HSE06 run on BaTe3 (P-421m) finished: κ_L along a at 300 K (HSE06, BTE) = 0.59 W m-1 K-1, lattice thermal conductivity along the b axis at 300 K from the Boltzmann transport equation with HSE06 = 0.59 W m-1 K-1, component of the lattice thermal conductivity tensor along c at 300 K (DFT-HSE06, BTE) = 0.66 W m-1 K-1, Λ_50 at 300 K (phonon BTE, HSE06) = 7.3 nm, orientation-averaged phonon thermal conductivity at 300 K excluding phonon-isotope scattering (BTE with the HSE06 hybrid functional) = 0.62 W m-1 K-1, four-phonon scattering fraction for heat-carrying phonons at 300 K (BTE, HSE06) = 9.9 %
HSE06 run on Al3CuSb2Se2 (P-4m2) finished: κ_L along a at 300 K (HSE06, BTE) = 8.65 W m-1 K-1, lattice thermal conductivity along the b axis at 300 K from the Boltzmann transport equation with HSE06 = 8.65 W m-1 K-1, component of the lattice thermal conductivity tensor along c at 300 K (DFT-HSE06, BTE) = 5.39 W m-1 K-1, Λ_50 at 300 K (phonon BTE, HSE06) = 159.2 nm, orientation-averaged phonon thermal conductivity at 300 K excluding phonon-isotope scattering (BTE with the HSE06 hybrid functional) = 7.62 W m-1 K-1, four-phonon scattering fraction for heat-carrying phonons at 300 K (BTE, HSE06) = 16.3 %